Simulation summary

Crystal  Space group  System  Method  Result
monoclinic V2Sr2O7  C2/m  Vac_Sr defect  r2SCAN with HSE06 band edges  full width at half maximum of the emission band at 300 K for electron capture at charge -1 0.63 eV
Si (110) covered by Ba3W2O9 (11-23)  -  -  r2SCAN+rVV10  interface separation energy 1.27 J/m^2; shortest film–substrate distance 1.68 Å; interfacial dipole energy -2.22 eV
monoclinic WTa2S6  C2/m  -  r2SCAN+rVV10  electronic DOS at the Fermi energy 0.29 per eV per atom
tetragonal PtPdNbTa  P4mm  -  DFT-r2SCAN  G-modulus 62.5 GPa; Young's modulus 171 GPa; transverse contraction ratio 0.37; mass density 14.4 g/cm^3; B 223 GPa; universal anisotropic index 5.7